## Sc3TiIr4 in P4/mmm, (110) surface, 10.9 Å film
r²SCAN+SOC results
remark: doubtful: it includes the strain energy of another functional's geometry
surface energy per unit area: 2.0 J m⁻²

## Cu<sub>2</sub>Mg<sub>2</sub>PAs in P-6m2
LDA results
atomic volume: 16 A^3/atom

## SrYCuTe2Se in Cmcm
HSE06 results
high-frequency dielectric constant: 7.57
n: 2.75
Δn: 0.088
normal-incidence reflectance below the band gap: 0.218
electronic contribution to the polarizability: 26.8 Å³ per formula unit

## Sr<sub>3</sub>GeO<sub>5</sub> in P4/ncc, O vacancy, site 4c at 0.25 0.25 0.21, in the growth that favours it most
r²SCAN with HSE06 band edges results
remark: further charges may be stable
formation energy for E<sub>F</sub> in the middle of the band gap: 0.35 eV

## C<sub>20</sub>H<sub>17</sub>GeN in P-1
r²SCAN+rVV10 shifted to the HSE06 gap results
n<sub>∞</sub>: 1.79
high-frequency dielectric constant: 3.22
index of refraction at 589 nm: 1.84
zero-frequency electronic birefringence Δn(0): 0.189
birefringence Δn at 589 nm: 0.208
reciprocal dispersive power: 25

## Pb<sub>5</sub>Sn<sub>3</sub>O<sub>12</sub> in P1, +1% biaxial strain in the (001) plane
PBEsol results
lowest q = 0 optical phonon frequency ν<sub>opt</sub> (minus sign if imaginary): 40.79 cm^-1

## Mg<sub>3</sub>La<sub>2</sub>Ba in P4/mmm
r2SCAN results
real permittivity ε′ at 633 nm: -4.8
imaginary part of the dielectric function at 633 nm: 14

## Sc2ZrInN in P4/mmm
r2SCAN results
density of electronic states at ε<sub>F</sub>: 0.49 per eV per atom

## Sn<sub>2</sub>NbTi<sub>5</sub> in I4/mmm, Mössbauer hyperfine parameters of 119Sn
r2SCAN results
isomer shift at Sn nuclei (CaSnO<sub>3</sub> or SnO<sub>2</sub> standard): 1.48 mm/s
quadrupole splitting (QS) at the Sn site: -0.29 mm/s
V<sub>zz</sub>(Sn): 3.08 ×10²¹ V/m²
electric field gradient asymmetry η at the tin nucleus: 0.90

## RuNb<sub>2</sub>Te<sub>4</sub> in C2/m
r2SCAN results
V<sub>zz</sub>(Ru): 6.65 ×10²¹ V/m²
electric field gradient asymmetry η at the ruthenium nucleus: 0.88
magnitude of C<sub>Q</sub>(Ru): 73.9 MHz
highest Ru NQR frequency: 19.9 MHz
V<sub>zz</sub>(Nb): -4.04 ×10²¹ V/m²
electric field gradient asymmetry η at the niobium nucleus: 0.34

## PrPS<sub>4</sub> in I4<sub>1</sub>/acd
HSE06 results
remark: 4f levels left out
computed electronic band gap: 3.3 eV

## NiCuH<sub>3</sub> in Pm-3m
PET-OMat-S (machine-learned potential) results
E<sub>form</sub>: 0.2 eV atom⁻¹

## HfNb2B6 in P6/mmm
r2SCAN results
optical absorption per unit volume of a small spherical particle in water between 400 and 700 nm: 22 μm²/μm³
optical absorption per unit volume of a small spherical particle in water between 700 and 1350 nm: 3.7 μm²/μm³

## In<sub>3</sub>Pt<sub>12</sub>Mg in P4/mmm
r2SCAN results
shear modulus: 72.0 GPa
Young's modulus: 194 GPa
Poisson ratio: 0.35
crystallographic density D<sub>x</sub>: 17.7 g/cm^3
bulk modulus: 216 GPa
universal elastic anisotropy (A<sub>U</sub>): 0.41

## MgSnTe2 in P3m1, at 300 K
r²SCAN+rVV10 results
third-order force as a percentage of the second-order force for classical thermal displacements: 24
% of heat-carrying phonon scattering from 4ph processes: 15
percentage contribution of tunneling to thermal conductivity: 3

## SrNiAl4Si2 in P4/mmm
r2SCAN results
Fermi-level DOS projected onto Sr 4d orbitals (per eV per Sr atom): 0.17
Fermi-level DOS projected onto Ni 3d orbitals (per eV per Ni atom): 0.15
Fermi-level DOS projected onto Al 3p orbitals (per eV per Al atom): 0.13
Fermi-level DOS projected onto Si 3p orbitals (per eV per Si atom): 0.19

## Y3Ir3Ga in Cmcm
r2SCAN results
optical absorption per unit volume of a small spherical particle in water between 400 and 700 nm: 17 μm²/μm³
optical absorption per unit volume of a small spherical particle in water between 700 and 1350 nm: 4.8 μm²/μm³

## NiZnBi<sub>2</sub>O<sub>6</sub> in P2<sub>1</sub>/c
r²SCAN+U results
largest sphere-integrated spin magnetic moment: 1.66 μB
average spin splitting in the highest 1 eV of occupied states: 0.048 eV
mean spin-splitting energy over the first 1 eV of the unoccupied bands: 0.038 eV
max. current spin polarization P<sub>max</sub>: 33 %
min E(other magnetic orders) − min E(altermagnetic orders): 19 meV per magnetic atom

## NiNa<sub>2</sub>KO<sub>2</sub> in I4/mmm
r2SCAN results
m<sub>e</sub>*: 31.00 m_e

## CaScO(BO3) in Pnma, (110) surface, ending in half a plane of O over B, from the bulk band edges
HSE06 results
surface EA: 0.4 eV

## Co<sub>3</sub>PtGe<sub>2</sub> in P4mm
PBEsol results
mean density of states in a window of roughly ±0.4 eV centred on E<sub>F</sub>: 1.025 states/eV per atom
spin polarization near the Fermi level: -59.58 %
largest normal-mode wavenumber at the simulation cell's Brillouin-zone center: 341.4 cm^-1
max. atomic spin moment m<sub>s</sub>: 1.291 μB

## In<sub>2</sub>Sc<sub>4</sub>O<sub>9</sub> in P-3c1, H in an interstitial position
DD-RSH-CAM results
trap level E<sub>t</sub> − E<sub>v</sub> (+/-): 5.04 eV
trap depth E<sub>c</sub> − E<sub>t</sub> (+/-): 1.47 eV

## SrMnP<sub>2</sub>O<sub>8</sub> in C2/m
r²SCAN+U results
V<sub>zz</sub>(Sr): -7.90 ×10²¹ V/m²
electric field gradient asymmetry η at the strontium nucleus: 0.22
magnitude of C<sub>Q</sub>(Sr): 58.2 MHz
highest Sr NQR frequency: 9.67 MHz
V<sub>zz</sub>(Mn): -3.20 ×10²¹ V/m²
electric field gradient asymmetry η at the manganese nucleus: 0.14

## non-crystalline La<sub>0.54</sub>Ti<sub>0.46</sub>O<sub>x</sub>
r²SCAN+rVV10 results
remark: a learned potential made the glass
k<sub>min</sub>(300 K) in the Cahill-Pohl model: 0.86 W/m·K
high-temperature minimum thermal conductivity (Cahill model): 0.95 W/m·K
longitudinal acoustic velocity: 5.00 km/s
shear wave velocity: 2.53 km/s

## YOI/WTe<sub>2</sub> van der Waals heterostructure
r²SCAN+rVV10 with HSE06 band edges results
conduction band lineup (top layer measured from the bottom layer): 1.13 eV

## AuF in P21/m
HSE06 with spin–orbit coupling results
Seebeck coefficient S of the undoped material in its most conductive direction at room temperature: 442 μV/K
Seebeck coefficient S of the undoped material in its most conductive direction at 600 K: 281 μV/K
Seebeck coefficient S of the undoped material in its most conductive direction at 900 K: 218 μV/K
zero-doping Seebeck coefficient at room temperature in the second most conductive principal direction: 90 μV/K
zero-doping Seebeck coefficient at 600 K in the second most conductive principal direction: 39 μV/K
zero-doping Seebeck coefficient at 900 K in the second most conductive principal direction: 18 μV/K

## Zn<sub>3</sub>La<sub>7</sub> in C2/m
r2SCAN results
hyperbolic bandwidth: 0.00 eV
mean imaginary part of the interband dielectric function from 800 to 2500 nm: 56

## Cu<sub>2</sub>Sr<sub>2</sub>SeSF<sub>2</sub> in P4mm
r2SCAN results
shear modulus: 33.9 GPa
Young's modulus: 87.5 GPa
Poisson ratio: 0.29
crystallographic density D<sub>x</sub>: 5.36 g/cm^3
bulk modulus: 69.6 GPa
universal elastic anisotropy (A<sub>U</sub>): 0.45

## InAgGeSe<sub>4</sub> in I-4
WC results
m<sub>e</sub>*: 0.08 m_e

## Nb2Te3 in P21/m
r2SCAN results
shear modulus: 29.8 GPa
Young's modulus: 72.5 GPa
Poisson ratio: 0.22
crystallographic density D<sub>x</sub>: 7.48 g/cm^3
bulk modulus: 32.6 GPa
universal elastic anisotropy (A<sub>U</sub>): 2.3

## MoCr<sub>3</sub>La<sub>2</sub>Sr<sub>2</sub>O<sub>12</sub> in C2/m
r²SCAN+U results
net magnetic moment μ: 0.1 Bohr magnetons per atom

## MnPrGeO<sub>5</sub> in P-1
r²SCAN+U results
elastic stiffness C11: 207 GPa
elastic stiffness C12: 101 GPa
elastic stiffness C13: 82.0 GPa
elastic stiffness C22: 225 GPa
elastic stiffness C23: 76.8 GPa
elastic stiffness C33: 236 GPa